Simulation summary

| formula | symmetry | functional | calculated optical gap by G0W0 and the Bethe-Salpeter equation [eV] | energy of the lowest direct exciton by G0W0 and the Bethe-Salpeter equation [eV] | calculated binding energy of the exciton that the optical gap counts [eV] |
|---|---|---|---|---|---|
| rhombohedral Mg2ScSbO6 | No. 146 | G0W0 with the Bethe-Salpeter equation (from r2SCAN) | 6.11 | 6.20 | 0.53 |
| monoclinic AuS3O9F3 | No. 14 | G0W0 with the Bethe-Salpeter equation (from r2SCAN) | 2.44 | 2.44 | 2.42 |